Computed values

Q: What does hybrid DFT (HSE06) give for a N-on-O substitution in K$_2$Zr(BO$_3$)$_2$ (R$\bar{3}$m, rhombohedral)?
A: The (-/0) charge transition level above the VBM is 2.37 eV and the (-/0) charge transition level below the CBM is 2.92 eV.

Q: What does hybrid DFT (HSE06) give for the O self-interstitial in bismuth pyrotitanate (C2/m, monoclinic) (remark: further charges may be stable)?
A: The (2-/0) charge transition level above the VBM is 1.05 eV and the (2-/0) charge transition level below the CBM is 2.80 eV.

Q: What does DD-RSH-CAM give for P on Si's site in chalcopyrite ZnSiAs2 (I-42d)?
A: The (0/+) charge transition level above the VBM is 1.37 eV, the (0/+) charge transition level below the CBM is 0.39 eV, the (-/0) charge transition level above the VBM is 1.49 eV and the (-/0) charge transition level below the CBM is 0.28 eV.

Q: What does r2SCAN+rVV10 with HSE06 band edges give for a F-on-Te substitution in GST-124 (R3m, rhombohedral) (3a site at (0, 0, 0.11))?
A: The (-/0) charge transition level above the VBM is 0.00 eV and the (-/0) charge transition level below the CBM is 0.40 eV.

Task: estimate the DD-RSH-CAM result for the Te vacancy in defect chalcopyrite CdAl$_2$Te$_4$.
Answer: (0/2+) charge transition level above the VBM 0.97 eV, (0/2+) charge transition level below the CBM 1.92 eV, (-/0) charge transition level above the VBM 1.82 eV, (-/0) charge transition level below the CBM 1.07 eV, (2-/-) charge transition level above the VBM 2.01 eV and (2-/-) charge transition level below the CBM 0.88 eV

Q: What does r2SCAN with HSE06 band edges give for a Li-on-Mg substitution in Sr$_2$MgTeO$_6$ (C2/m, monoclinic)?
A: The (-/0) charge transition level above the VBM is 0.91 eV and the (-/0) charge transition level below the CBM is 3.68 eV.

Task: estimate the r2SCAN with HSE06 band edges result for Li in an interstitial position in NiAs-type baria.
Answer: (0/+) charge transition level above the VBM 3.79 eV and (0/+) charge transition level below the CBM 0.02 eV

Task: estimate the hybrid DFT (HSE06) result for a N-on-O substitution in ZnAl$_{10}$O$_{16}$ (R3m, rhombohedral) (at (0.15, 0.85, 0.27) on the 9b Wyckoff position) (remark: further charges may be stable).
Answer: (-/0) charge transition level above the VBM 1.85 eV and (-/0) charge transition level below the CBM 4.56 eV